* Sb8Se3S9 (P-1): r2SCAN+rVV10 and r2SCAN conduction-band Fröhlich electron–phonon coupling constant 1.37, polaronic binding energy of a conduction electron 31 meV, polaron mass for electrons 0.64 m_e, valence-band Fröhlich constant 1.60, hole polaron stabilization energy 38 meV, polaron-renormalised hole mass 1.2 m_e